Calculated properties

According to r2SCAN+rVV10, LiLaSb₂ (No. 129) has a La 5d PDOS at EF (states/eV/La atom) of 0.14, a La 4f PDOS at EF (states/eV/La atom) of 0.047, a Sb 5s PDOS at EF (states/eV/Sb atom) of 0.019 and a Sb 5p PDOS at EF (states/eV/Sb atom) of 0.27.

According to r2SCAN, filled skutterudite LaFe4As12 (Im-3) has a La 5d PDOS at EF (states/eV/La atom) of 0.081, a La 4f PDOS at EF (states/eV/La atom) of 0.10, a Fe 3d PDOS at EF (states/eV/Fe atom) of 1.23, an As 4s PDOS at EF (states/eV/As atom) of 0.008 and an As 4p PDOS at EF (states/eV/As atom) of 0.13.

At the r2SCAN level, TaW₈ (No. 139) shows a Ta 5d PDOS at EF (states/eV/Ta atom) of 0.30 and a W 5d PDOS at EF (states/eV/W atom) of 0.29.

At the r2SCAN+U level, Ag₂Fe(BO₃)₂ (No. 2) shows an Ag 4d PDOS at EF (states/eV/Ag atom) of 0.32, a Fe 3d PDOS at EF (states/eV/Fe atom) of 0.033, a B 2p PDOS at EF (states/eV/B atom) of 0.005 and an O 2p PDOS at EF (states/eV/O atom) of 0.12.

According to r2SCAN, Nb₁₈P₃O₅₀ (No. 1) has a Nb 4d PDOS at EF (states/eV/Nb atom) of 0.47, a P 3p PDOS at EF (states/eV/P atom) of 0.006 and an O 2p PDOS at EF (states/eV/O atom) of 0.009.

According to r2SCAN, Am2Ge (P-62m) has an Am 6d PDOS at EF (states/eV/Am atom) of 0.43, an Am 5f PDOS at EF (states/eV/Am atom) of 0.61, a Ge 4s PDOS at EF (states/eV/Ge atom) of 0.019 and a Ge 4p PDOS at EF (states/eV/Ge atom) of 0.23.

At the r2SCAN level, HoPd₃S₄ (No. 223) shows a Ho 5d PDOS at EF (states/eV/Ho atom) of 0.025, a Pd 4d PDOS at EF (states/eV/Pd atom) of 0.51 and a S 3p PDOS at EF (states/eV/S atom) of 0.31.

At the r2SCAN level, Ca3AgGe3 (Cmcm) shows a Ca 3d PDOS at EF (states/eV/Ca atom) of 0.11, an Ag 4d PDOS at EF (states/eV/Ag atom) of 0.052, a Ge 4s PDOS at EF (states/eV/Ge atom) of 0.013 and a Ge 4p PDOS at EF (states/eV/Ge atom) of 0.19.